orthorhombic ferrous disulfide, under 15 GPa | DFT-PBEsol | lowest ω_opt(Γ) (< 0 if imaginary) 220.9 1/cm | mean κ_lat (T = 300 K) 109.9 W m⁻¹ K⁻¹ | orientation-averaged phonon thermal conductivity at 300 K for isotopically pure material 120.3 W m⁻¹ K⁻¹ [experiment: FeS2 (pyrite, Pa-3) at ambient pressure: thermal conductivity 37.9 W/(m K) (273 K)]